Formula  Space group  Method  Result
NaTl2SbBr6  P21/c  r²SCAN+rVV10  Bader partial charge averaged over Na sites 0.87 e; Bader partial charge averaged over Tl sites 0.71 e; Bader partial charge averaged over Sb sites 1.45 e; Bader partial charge averaged over Br sites -0.62 e
orthorhombic PtZn2Al6  #71  r²SCAN  Bader partial charge averaged over Pt sites -4.42 e; Bader partial charge averaged over Zn sites -2.56 e; Bader partial charge averaged over Al sites 1.59 e